alpha-magnesium sulphate by DFT (LDA) => volume of the unit cell 254.3 Å³, number of atoms in the cell 24
TiTa (Cmmm) by DFT (LDA) => volume of the unit cell 66.01 Å³, number of atoms in the cell 4, volume per atom 16.50 Å³
Sc₂Cu₅Ga₃ (R3̄m, rhombohedral) by DFT-r2SCAN => volume of the conventional unit cell (hexagonal axes) 441.6 Å³, number of atoms in the cell 30, volume per atom 14.72 Å³
IrAlO₄ (P2₁/c, monoclinic) by DFT-PBEsol => conventional cell volume 117.6 Å³, number of atoms in the cell 12
Cu5V2O10 (P21/c) by r2SCAN+U+rVV10 => volume of the unit cell 766.4 Å³, number of formula units Z 4
CuAsO₂ (C2, monoclinic) by MACE-MPA-0 (machine-learned potential) => volume of the unit cell 256.7 Å³, number of atoms in the cell 16
LaBiSc₂O₆ (R3, rhombohedral) by DFT-PBEsol => unit cell volume (hexagonal axes) 399.6 Å³, number of formula units Z 3
TiAlH₆ (R3̄, rhombohedral) by DFT-r2SCAN (remark: doubtful: it relaxed to a cell whose proportions differ from the given one's by over 8%) => unit cell volume (hexagonal axes) 197.1 Å³, number of formula units Z 3
GeSn₃ (P4̄m2, tetragonal) by PET-MAD-S 1.6 (machine-learned potential) => unit cell volume 129.2 Å³, number of formula units Z 1
YCoFeGe2 (I-4m2) by DFT-PBEsol => unit cell volume 154.3 Å³, number of atoms in the cell 10
ScV₂ (I4/mmm, tetragonal) by DFT-r2SCAN => unit-cell volume (6 atoms) 100.8 Å³
CdMg₃S₄ (P3m1, trigonal) by SevenNet-0 (machine-learned potential) => conventional cell volume (16 atoms) 381.9 Å³
Hf2Ru6C (Fm-3m) by DFT-PBEsol => cell volume V (Z = 4) 497.3 Å³, volume per atom 13.81 Å³
TiMo₂CrC₄ (Pmm2, orthorhombic) by DFT-PBEsol => conventional cell volume (Z = 1) 77.73 Å³, volume per atom 9.716 Å³
Rb₂TaNbO₆ (R3m, rhombohedral) by DFT (LDA) => conventional cell volume (hexagonal axes) 382.4 Å³, number of atoms in the cell 30, volume per atom 12.75 Å³
BaZn (Pm-3m) by r2SCAN+rVV10 => conventional cell volume (2 atoms) 66.06 Å³
TaWN₂ (P3m1, trigonal) by PET-OMat-S (machine-learned potential) => volume of the unit cell 50.25 Å³, number of formula units Z 1, volume per atom 12.56 Å³
FeRu₃ (I4/mmm, tetragonal) by SevenNet-l3i5 (machine-learned potential) (remark: not the ground state) => cell volume 105.5 Å³, number of atoms in the cell 8
MoTcB (Cmcm, orthorhombic) by DFT-r2SCAN => unit cell volume 140.2 Å³, number of atoms in the cell 12, volume per atom 11.68 Å³
Mn₂Ni₃Cu (P4/mmm, tetragonal) by HSEsol (remark: doubtful: it relaxed to a cell whose proportions differ from the given one's by over 8%) => unit-cell volume 70.73 Å³, number of formula units Z 1
WMoSe₂Te₂ (P3m1, trigonal) by rev-vdW-DF2 => cell volume 137.5 Å³, number of formula units Z 1
Nb₂N₃ (P3̄m1, trigonal) by PET-OMat-S (machine-learned potential) => unit cell volume 53.41 Å³, number of atoms in the cell 5, volume per atom 10.68 Å³
Ca₅MgTe₆ (C2/m, monoclinic) by r2SCAN+rVV10 => volume of the conventional unit cell 743.5 Å³, number of atoms in the cell 24, volume per atom 30.98 Å³
rock-salt lithium chloride by DFT-PBEsol => volume of the conventional unit cell (8 atoms) 129.9 Å³
Tl₂Ba₅Mn₅(SO₄)₁₂ (P2, monoclinic) by r2SCAN+U => volume of the conventional unit cell (Z = 1) 1035 Å³
Na₂Te (disodium telluride) (Fm3̄m, cubic) by MACE-MPA-0+D3(BJ) (machine-learned potential) => unit-cell volume (Z = 4) 365.1 Å³, volume per atom 30.42 Å³
Mn₃Pd₆Bi (P2₁/m, monoclinic) by DFT-r2SCAN => unit cell volume 318.2 Å³, number of atoms in the cell 20
Pb₂Sn₂SSe₃ (Pmm2, orthorhombic) by BEEF-vdW => unit cell volume 236.0 Å³, number of formula units Z 1, volume per atom 29.51 Å³
Ni3Zn3Ga (R-3m) by r2SCAN+rVV10 => unit cell volume (hexagonal axes, Z = 3) 268.2 Å³
Lu2Co12Ge7 (P-6) by DFT-PBE => unit cell volume 279.7 Å³, number of atoms in the cell 21, volume per atom 13.32 Å³
MnNp₂I₈ (C2/m, monoclinic) by r2SCAN+U+rVV10 => cell volume V (Z = 2) 836.0 Å³, volume per atom 38.00 Å³
YNi₂B₂C (yttrium nickel borocarbide) (I4/mmm, tetragonal) by LAK => unit cell volume 133.0 Å³, number of atoms in the cell 12, volume per atom 11.08 Å³